Q: What does r2SCAN+rVV10 give for K3Cr2VTe6 [C2/m]?
A: The first-neighbor distance r(Cr–Te) is 2.78 Å, the first-neighbor distance r(V–Te) is 2.80 Å and the first-neighbor distance r(K–Te) is 3.43 Å.

Q: What does HSE06 hybrid DFT give for tungsten substituting for niobium in monoclinic fergusonite lutetium niobate?
A: The donor level (+1/0) above E_v is 3.79 eV, the donor level (+1/0) below E_c is 1.43 eV, the acceptor level (0/−1) above E_v is 4.67 eV and the acceptor level (0/−1) below E_c is 0.55 eV.

Task: estimate the r2SCAN meta-GGA result for monoclinic Ba2Sc2(B2O5)(BO3)2 [C2/c, no. 15].
Answer: mean Bader atomic volume of barium 23.9 Å^3, mean Bader atomic volume of scandium 8.3 Å^3, mean Bader atomic volume of boron 1.5 Å^3 and mean Bader atomic volume of oxygen 14.9 Å^3

Q: What does r2SCAN meta-GGA give for ScPdSn [P-62m]?
A: The unscreened Drude plasma energy is 2.93 eV, the minimum Drude plasma frequency over polarization directions is 1.25 eV, the lowest-energy plasmon is 13.37 eV, the solar absorptance of an opaque sample is 45 %, the light transmittance τ_v of a 10 nm layer is 19 % and the width of the hyperbolic region is 0.16 eV.

Q: What does r2SCAN+rVV10 give for B2 PrMg(100)/cubic RbBr(100)?
A: The shortest film–substrate distance is 3.24 Å and the interfacial dipole energy is 1.29 eV.

Task: estimate the r2SCAN meta-GGA result for tetragonal BaRhPtIn2 [P4/nmm, no. 129].
Answer: asymmetry parameter of the electric field gradient at Ba 0.00, electric field gradient V_zz at Rh 5.42 ×10²¹ V/m² and asymmetry parameter of the electric field gradient at Rh 0.00

Task: estimate the DFT (PBEsol) result for Ga2AlAs3 [Cmc21] (-1.5% uniaxial strain along [100]).
Answer: E(ε) − E(0) 1.838 meV atom⁻¹ and σ (uniaxial, tension positive) -1.696 GPa

Q: What does r2SCAN+rVV10 give for the (110) surface of chalcopyrite copper indium telluride?
A: The valence band maximum below the vacuum level is 4.8 eV.